First-principles data

| Formula | Space group | Method | Result |
|---|---|---|---|
| Na(NH3)H | Cc | r²SCAN | volume of the conventional unit cell 241.2 Å³; number of atoms in the cell 24 |
| AgYSe2 | P3m1 | r²SCAN+rVV10 | volume of the conventional unit cell (Z = 1) 103.9 Å³ |
| MoP2 (molybdenum diphosphide) | Pm | GGA-PBEsol | volume of the conventional unit cell 191.6 Å³; number of formula units Z 4 |
| CaIr2In7 | I4/mmm | HSE | volume of the conventional unit cell (20 atoms) 456.6 Å³ |
| Al2Rh2Ge | C2/m | PET-OMat-S (machine-learned potential) | volume of the conventional unit cell (10 atoms) 157.1 Å³ |
| Ni3Ga2Sb4 | I4/mmm | r²SCAN+rVV10 | volume of the conventional unit cell (36 atoms) 747.7 Å³ |
| Pd2GdNaF8 | I422 | r²SCAN | volume of the conventional unit cell 323.3 Å³; number of atoms in the cell 24 |
| ordered Ta0.25Nb0.75N | Cmmm | PET-MAD-S 1.6 (machine-learned potential) | volume of the conventional unit cell (16 atoms) 172.3 Å³ |
| PtNb6Ta | Amm2 | r²SCAN | volume of the conventional unit cell (Z = 2) 279.4 Å³ |
| AgIBr2 | C2/m | GGA-PBEsol | volume of the conventional unit cell 239.2 Å³; number of formula units Z 2 |
| BiRuAl2O6 | R3 | SevenNet-0 (machine-learned potential) | volume of the conventional unit cell (hexagonal axes, 30 atoms) 315.8 Å³ |
| Cs3TaSe2Po2 | Fmm2 | GGA-PBEsol | volume of the conventional unit cell 1432 Å³; number of formula units Z 4 |
| TmNi2B2C (thulium nickel borocarbide) | I4/mmm | optB88-vdW | volume of the conventional unit cell 128.2 Å³; number of atoms in the cell 12 |
| AgNO3·H2O | C2 | r²SCAN | volume of the conventional unit cell (32 atoms) 388.2 Å³; volume per atom 12.13 Å³ |
| InGa2AlO6 | P21/c | r²SCAN+rVV10 | volume of the conventional unit cell 439.6 Å³; number of formula units Z 4; volume per atom 10.99 Å³ |
| Ga2NbTa | Pm | HSE | volume of the conventional unit cell 65.23 Å³; number of formula units Z 1 |
| Pt2Hf2Mg | P4/mbm | r²SCAN | volume of the conventional unit cell (Z = 2) 190.6 Å³; volume per atom 19.06 Å³ |
| GaInS3 | Cmc2_1 | HSE06+D3 | volume of the conventional unit cell (Z = 4) 430.0 Å³ |
| wurtzite magnesium selenide | - | r²SCAN | volume of the conventional unit cell 105.2 Å³; number of formula units Z 2; volume per atom 26.30 Å³ |
| L12 Pt3Pd | - | GGA-PBE | volume of the conventional unit cell 61.98 Å³; number of atoms in the cell 4 |
| TaSi | Pnma | r²SCAN | volume of the conventional unit cell (Z = 4) 121.3 Å³ |
| AgInSe2 (silver indium diselenide) | P4/nmm | PET-MAD-S 1.6 (machine-learned potential) | volume of the conventional unit cell (Z = 2) 183.9 Å³ |
| TcIn22Sc8MgS48 | R3 | r²SCAN | volume of the conventional unit cell (hexagonal axes) 5242 Å³; number of atoms in the cell 240 |
| As4O4Cl12 | I-4 | r²SCAN+D4 | volume of the conventional unit cell (Z = 2) 919.2 Å³ |